Simulation summary

Crystal  Symmetry  Theory  Result
Ga1 Mo1 N2  P3m1  PBEsol  unit cell volume 45.96 Å³; number of formula units Z 1
Ba1 Pt5 Y4  Pnma  r2SCAN  unit cell volume (40 atoms) 937.6 Å³
AgCu2Al  I-4m2  r2SCAN+SOC  unit cell volume 108.8 Å³; number of formula units Z 2
Ca5 Te3  P4/nmm  r2SCAN+rVV10  unit cell volume 565.8 Å³; number of formula units Z 2
Al11 Ni1 Ti4  P4mm  r2SCAN  unit cell volume 243.5 Å³; number of atoms in the cell 16; volume per atom 15.22 Å³
C3 Ge1  P-4m2  PBEsol  unit cell volume 34.71 Å³; number of formula units Z 1; volume per atom 8.677 Å³
K1 Si5 Yb3  Cmcm  r2SCAN+rVV10  unit cell volume 801.4 Å³; number of formula units Z 4
TiTaNb2W4  C2/m  r2SCAN+SOC  unit cell volume (Z = 2) 265.5 Å³; volume per atom 16.59 Å³
Ga2 N1 P1  P3m1  PBEsol  unit cell volume 185.8 Å³; number of formula units Z 3; volume per atom 15.48 Å³
chalcopyrite MgGeAs2  -  MACE-MPA-0 (machine-learned potential)  unit cell volume (Z = 4) 410.2 Å³; volume per atom 25.64 Å³
Ca2 N1 Zn1  Cmcm  r2SCAN  unit cell volume 325.6 Å³; number of formula units Z 4
Cs1 La1 S2  R-3m  HSE06  unit cell volume (hexagonal axes) 392.8 Å³; number of formula units Z 3